DFT results

Task: estimate the r²SCAN result for AgPS3 [C2/m].
Answer: cv at 298 K 0.459 J/(g K)

Task: estimate the r2SCAN+U result for PdNi2F6 [P42/mnm].
Answer: cv at 298 K 0.565 J/(g K)

Task: estimate the r²SCAN result for Gd2O2Se [P-3m1].
Answer: cv at 298 K 0.257 J/(g K)

Q: What does r2SCAN+rVV10 give for Ba2AgAs [Fm-3m]?
A: The cv at 298 K is 0.215 J/(g K).

Task: estimate the r2SCAN+rVV10 result for Ba2AuAs [Fm-3m].
Answer: cv at 298 K 0.180 J/(g K)

Q: What does r²SCAN give for La3LuBeS7 [P63]?
A: The cv at 298 K is 0.329 J/(g K).

Q: What does r2SCAN+U give for LiFePO5H [P-1]?
A: The cv at 298 K is 0.803 J/(g K).

Task: estimate the r²SCAN result for KAsO2 [Pbcm].
Answer: cv at 298 K 0.560 J/(g K)

Task: estimate the r²SCAN result for Y3FrF10 [Fm-3m].
Answer: cv at 298 K 0.451 J/(g K)

Q: What does r²SCAN give for Zn2Cd2NaP3 [R-3m]?
A: The cv at 298 K is 0.394 J/(g K).

Task: estimate the r²SCAN result for RuMg2H4 [Cmcm].
Answer: cv at 298 K 0.631 J/(g K)

Task: estimate the r²SCAN result for half-Heusler NiTmSb.
Answer: cv at 298 K 0.205 J/(g K)

Task: estimate the r²SCAN result for melanothallite (Cu2OCl2).
Answer: cv at 298 K 0.509 J/(g K)

Q: What does r²SCAN give for PtBaTeO6 [P312]?
A: The cv at 298 K is 0.301 J/(g K).

Q: What does r2SCAN+U give for Cu2CoSiO5 [C2/m]?
A: The cv at 298 K is 0.556 J/(g K).

Task: estimate the r2SCAN+U result for MnNiP2O7 [C2].
Answer: cv at 298 K 0.629 J/(g K)

Task: estimate the r²SCAN result for half-Heusler SnCoV.
Answer: cv at 298 K 0.299 J/(g K)

Q: What does r2SCAN+rVV10 give for Bi2Se2S [R3m]?
A: The cv at 298 K is 0.198 J/(g K).

Task: estimate the r²SCAN result for Sr3Cu2Fe2O5Se2 [I4/mmm].
Answer: cv at 298 K 0.416 J/(g K)

Task: estimate the r²SCAN result for Sc2Ba3O5F2 [I4/mmm].
Answer: cv at 298 K 0.413 J/(g K)

Q: What does r²SCAN give for Ti3Bi4O12 [Cc]?
A: The cv at 298 K is 0.324 J/(g K).

Q: What does r2SCAN+rVV10 give for HfGeS3 [Pnma]?
A: The cv at 298 K is 0.327 J/(g K).

Q: What does r²SCAN give for Sr3TeO6 [P21/c]?
A: The cv at 298 K is 0.412 J/(g K).

Q: What does r2SCAN+rVV10 give for CeCs2Cl6 [P-3m1]?
A: The cv at 298 K is 0.349 J/(g K).